Simulation summary

Within DFT (r2SCAN), Rh4ZrMg2Ge in P4/mmm is found to have a mean imaginary part of the interband dielectric function from 800 to 2500 nm of 28.
Sc4Y2Si3O2 in I4/mmm was studied in DFT (r2SCAN), where its mean imaginary part of the interband dielectric function from 800 to 2500 nm equals 17.
Within DFT (r2SCAN), Ag5Pt5Ca2 in Pmmm is found to have a mean imaginary part of the interband dielectric function from 800 to 2500 nm of 25.
Within DFT (r2SCAN), Cr2LuSi2 in I4/mmm is found to have a mean imaginary part of the interband dielectric function from 800 to 2500 nm of 20.
Within DFT (r2SCAN), Al2Ir3Fe in P4/mmm is found to have a mean imaginary part of the interband dielectric function from 800 to 2500 nm of 21.
Sn2Co2Hf7 in Imm2 was studied in DFT (r2SCAN), where its mean imaginary part of the interband dielectric function from 800 to 2500 nm equals 30.
Zn6Au6Mg in P6/mmm was studied in DFT (r2SCAN), where its mean imaginary part of the interband dielectric function from 800 to 2500 nm equals 53.
Within DFT (r2SCAN), MgPtAu in Cmcm is found to have a mean imaginary part of the interband dielectric function from 800 to 2500 nm of 29.
SnIn5Ca6 in Cmmm was studied in DFT (r2SCAN), where its mean imaginary part of the interband dielectric function from 800 to 2500 nm equals 24.
Within DFT (r2SCAN), CuScP2 in Fmm2 is found to have a mean imaginary part of the interband dielectric function from 800 to 2500 nm of 18.
Zr2SbSe2 in R-3m was studied in r2SCAN+rVV10, where its mean imaginary part of the interband dielectric function from 800 to 2500 nm equals 16.
Sn4PtPdLa2 in Pm was studied in DFT (r2SCAN), where its mean imaginary part of the interband dielectric function from 800 to 2500 nm equals 23.
Within DFT (r2SCAN), Hf3Ru4Sn in Pmmm is found to have a mean imaginary part of the interband dielectric function from 800 to 2500 nm of 25.
InAgY2 in Fm-3m was studied in DFT (r2SCAN), where its mean imaginary part of the interband dielectric function from 800 to 2500 nm equals 30.
Ta2VB4 in Immm was studied in DFT (r2SCAN), where its mean imaginary part of the interband dielectric function from 800 to 2500 nm equals 29.
ScPt2O6 in P-31m was studied in DFT (r2SCAN), where its mean imaginary part of the interband dielectric function from 800 to 2500 nm equals 3.6.
Within r2SCAN+rVV10, Pt2Ba3Sb4 in C2/m is found to have a mean imaginary part of the interband dielectric function from 800 to 2500 nm of 23.
Within DFT (r2SCAN), PdRuSc6 in I4/mmm is found to have a mean imaginary part of the interband dielectric function from 800 to 2500 nm of 33.
GaZr4P in P4/mcc was studied in DFT (r2SCAN), where its mean imaginary part of the interband dielectric function from 800 to 2500 nm equals 38.
Au4Pd4Ti in I4/mmm was studied in DFT (r2SCAN), where its mean imaginary part of the interband dielectric function from 800 to 2500 nm equals 46.
Ga9Pt2Tb3 in Immm was studied in DFT (r2SCAN), where its mean imaginary part of the interband dielectric function from 800 to 2500 nm equals 31.
InIr3Ba3 in Cmcm was studied in DFT (r2SCAN), where its mean imaginary part of the interband dielectric function from 800 to 2500 nm equals 24.
Within r2SCAN+rVV10, AgLaSb2 in P4/nmm is found to have a mean imaginary part of the interband dielectric function from 800 to 2500 nm of 13.
PdTi2Si2 in P4/mbm was studied in DFT (r2SCAN), where its mean imaginary part of the interband dielectric function from 800 to 2500 nm equals 37.
Zn3RhNi2Zr3 in P-62m was studied in DFT (r2SCAN), where its mean imaginary part of the interband dielectric function from 800 to 2500 nm equals 39.
La4SiTe2S in P2/m was studied in r2SCAN+rVV10, where its mean imaginary part of the interband dielectric function from 800 to 2500 nm equals 7.7.
Within DFT (r2SCAN), Ag8Cu in P-31m is found to have a mean imaginary part of the interband dielectric function from 800 to 2500 nm of 1.2.
Ta3Si in Pnma was studied in DFT (r2SCAN), where its mean imaginary part of the interband dielectric function from 800 to 2500 nm equals 45.
Mg3Au7 in C2/m was studied in DFT (r2SCAN), where its mean imaginary part of the interband dielectric function from 800 to 2500 nm equals 42.
Within DFT (r2SCAN), Ti3Zr in Cmcm is found to have a mean imaginary part of the interband dielectric function from 800 to 2500 nm of 45.
Ti4ZnGa11 in P4mm was studied in DFT (r2SCAN), where its mean imaginary part of the interband dielectric function from 800 to 2500 nm equals 29.
Within DFT (r2SCAN), ScRh4PdGa2 in P4/mmm is found to have a mean imaginary part of the interband dielectric function from 800 to 2500 nm of 36.